r2SCAN run on Sr2Pd4Zn3Ge (P-4m2, no. 115) finished: nearest-neighbour Pd–Ge distance = 2.52 Å, nearest-neighbour Pd–Zn distance = 2.52 Å, nearest-neighbour Sr–Pd distance = 3.32 Å
r2SCAN+rVV10 run on Cs4SnGe3Br12 (Im-3m, no. 229) finished: nearest-neighbour Ge–Br distance = 2.71 Å, nearest-neighbour Sn–Br distance = 2.85 Å, nearest-neighbour Cs–Br distance = 3.93 Å
r2SCAN run on CeMg5Ru2 (P42/ncm, no. 138) finished: nearest-neighbour Ce–Ru distance = 2.26 Å, nearest-neighbour Mg–Ru distance = 2.76 Å
r2SCAN+U+rVV10 run on RbK2Cu2Cl6 (C2/m, no. 12) finished: nearest-neighbour Cu–Cl distance = 2.22 Å, nearest-neighbour K–Cl distance = 3.12 Å, nearest-neighbour Rb–Cl distance = 3.31 Å
r2SCAN run on TaCrP4 (Cm) finished: minimum P–P interatomic distance = 2.21 Å, nearest-neighbour Cr–P distance = 2.39 Å, nearest-neighbour Ta–P distance = 2.54 Å
r2SCAN+rVV10 run on C12H19BiCl2N2 (P-1, no. 2) finished: nearest-neighbour H–C distance = 1.09 Å, minimum C–C interatomic distance = 1.39 Å, nearest-neighbour N–C distance = 1.47 Å, nearest-neighbour C–Bi distance = 2.24 Å, nearest-neighbour H–Cl distance = 2.63 Å
r2SCAN run on Pd2AuGa2 (P4/mbm) finished: nearest-neighbour Pd–Ga distance = 2.56 Å, nearest-neighbour Au–Ga distance = 2.73 Å
r2SCAN run on Nb2CoNi3 (P63/mmc, no. 194) finished: minimum Ni–Ni interatomic distance = 2.36 Å, nearest-neighbour Co–Ni distance = 2.40 Å, nearest-neighbour Nb–Co distance = 2.79 Å
r2SCAN run on RbK3(O2)4 (I4/mmm, no. 139) finished: minimum O–O interatomic distance = 1.34 Å, nearest-neighbour K–O distance = 2.66 Å, nearest-neighbour Rb–O distance = 3.03 Å
r2SCAN+rVV10 run on Sr2AgAs (Fm-3m, no. 225) finished: nearest-neighbour Sr–Ag distance = 3.29 Å, nearest-neighbour Sr–As distance = 3.29 Å
r2SCAN+U run on BaGeMoO5 (C2/c, no. 15) finished: nearest-neighbour Ge–O distance = 1.76 Å, nearest-neighbour Mo–O distance = 1.92 Å, nearest-neighbour Ba–O distance = 2.65 Å
r2SCAN run on Mg6Pd2Ag (P-3m1, no. 164) finished: nearest-neighbour Mg–Ag distance = 2.66 Å, nearest-neighbour Mg–Pd distance = 2.74 Å
r2SCAN run on Ti2Nb5Rh (Pbam) finished: nearest-neighbour Ti–Rh distance = 2.69 Å, minimum Nb–Nb interatomic distance = 2.77 Å
r2SCAN+rVV10 run on RbBeSbTe3 (P21/m) finished: nearest-neighbour Be–Te distance = 2.46 Å, nearest-neighbour Sb–Te distance = 2.88 Å, nearest-neighbour Rb–Te distance = 3.67 Å
r2SCAN+rVV10 run on K3Y2ScSe6 (C2/m, no. 12) finished: nearest-neighbour Sc–Se distance = 2.76 Å, nearest-neighbour Y–Se distance = 2.87 Å, nearest-neighbour K–Se distance = 3.23 Å
r2SCAN run on ytterbium dodecaboride (Fm-3m, no. 225) finished: minimum B–B interatomic distance = 1.71 Å, nearest-neighbour Yb–B distance = 2.77 Å